Calculated properties

Formula, Symmetry, Case, Functional, Remark, Result
BaNi₂Si₂, No. 139, "(0 0 1) face, spin polarisation off", DFT (r2SCAN), -, surface energy 0.88 J/m^2
BaFe2AsP, I4mm, -, DFT (r2SCAN), -, stiffness coefficient c11 127 GPa; stiffness coefficient c12 24.0 GPa; stiffness coefficient c13 41.6 GPa; stiffness coefficient c33 93.4 GPa; stiffness coefficient c44 39.9 GPa; stiffness coefficient c66 48.0 GPa
La2Ta3O8S2, Pnnm, "interstitial H, in the growth that favours it most", r2SCAN with HSE06 band edges, -, charge-state +1 formation energy (EF at the VB maximum) 0.73 eV; charge-state 0 formation energy (EF at the VB maximum) 1.52 eV; charge-state -1 formation energy (EF at the VB maximum) 2.54 eV
Cr2BiTe6, P-31m, spins alternating (11-20) planes, hybrid DFT (HSE06), -, computed Eg 0.00 eV
GeTe(112̄0) (R3m)/RuSb₂(010) (Pnnm) interface, -, -, r2SCAN+rVV10, -, interface separation energy 1.02 J/m^2; shortest nearest-neighbour distance across the interface 2.68 angstrom; interface dipole (ID) -0.24 eV
Bi₄Ta₂O₁₁, No. 2, -, DFT (r2SCAN), -, αh 5.70; averaged LO-phonon energy ELO 65 meV
Cs2CrS3, Cmce, -, r2SCAN with spin–orbit coupling, -, MAE/V 0.031 MJ/m³; magnetocrystalline anisotropy (MCA) 0.038 meV per magnetic atom; spin-only magnetisation 0.12 T
LaYO₃, No. 164, -, DFT-PBEsol, -, computed Eg 3.86 eV
NH₄MoO₃(IO₃), No. 33, -, r2SCAN+U, -, formation energy per atom -0.98 eV atom⁻¹
AlVO₄, No. 30, -, DFT (r2SCAN), -, me* along a 9.2 mₑ; electron effective mass along the b axis 10 mₑ; c-axis electron effective mass 12 mₑ
InAlO3, R-3, -, DFT (r2SCAN), -, cell volume per atom 10.5 Å³ per atom
La4P3, I-43d, -, r2SCAN+rVV10, -, interband imaginary permittivity ε″ at 3 eV 8.3; interband imaginary permittivity ε″ at 5 eV 9.4
CaYIrAg, No. 99, -, DFT (r2SCAN), -, site-projected magnetic moment of Ir 0.21 Bohr magnetons
amorphous-SiO₂/mostly crystalline HfO₂ interface with an oxide layer of Ra and Th in a 50:50 ratio, -, -, r2SCAN with HSE06's opening, a learned potential made the glass, computed slab band gap 4.705 eV
luzonite Ga₀.₇₅Al₀.₂₅As, No. 215, "gallium on the aluminum site, in the growth regime where the defect forms most readily", r2SCAN with HSE06 band edges, -, charge-state 0 formation energy (EF at the VB maximum) -0.03 eV
Zr₈Co₂IrCu, No. 21, -, DFT (r2SCAN), -, slope of ln(magnetic moment) vs. ln(volume) 5.95